Calculated properties

[r2SCAN+rVV10, quasi-harmonic to first order] CuScTe2 in P3m1: average linear CTE at 300 K (r2SCAN) = 12.5 ×10⁻⁶ K⁻¹, r²SCAN mean coefficient of linear thermal expansion (CLTE) between 300 and 1000 K = 12.9 ×10⁻⁶ K⁻¹, r2SCAN-calculated mean Grüneisen constant at 300 K = 1.48, isochoric temperature derivative of pressure at 300 K from r2SCAN = 2.30 MPa/K
[r2SCAN, quasi-harmonic to first order] rhombohedral Al6Ca3MgO12 in R3m, no. 160: average linear CTE at 300 K (r2SCAN) = 3.7 ×10⁻⁶ K⁻¹, r²SCAN mean coefficient of linear thermal expansion (CLTE) between 300 and 1000 K = 5.3 ×10⁻⁶ K⁻¹, r2SCAN-calculated mean Grüneisen constant at 300 K = 0.32, isochoric temperature derivative of pressure at 300 K from r2SCAN = 0.58 MPa/K